First-principles data

Zr4HfAlN6 [C2/m] | PBEsol | volume of the unit cell 301.2 Å³ | number of formula units Z 2
Sr₄S₃ [#217] | r2SCAN | cell volume 1770 Å³ | number of atoms in the cell 56
V₂Mn₃CoSn₂ [#160] | HSE12s | unit cell volume (hexagonal axes, Z = 3) 309.8 Å³
Li₄BrCl₃ [#121] | r2SCANh | volume of the conventional unit cell 344.2 Å³ | number of formula units Z 2 | volume per atom 21.51 Å³
CdInSbTe [R3m] | r2SCAN+rVV10 | cell volume V (hexagonal axes) 416.2 Å³ | number of formula units Z 3
TaMo₃Ru₁₀Co₂ [#139] | PET-MAD-S 1.6 (machine-learned potential) | unit cell volume (32 atoms) 439.2 Å³
La5As3PSb [Cm] | MACE-MPA-0 (machine-learned potential) | cell volume 608.0 Å³ | number of formula units Z 2 | volume per atom 30.40 Å³
Nb₃WO₈ [#12] | r2SCAN | cell volume 278.0 Å³ | number of formula units Z 2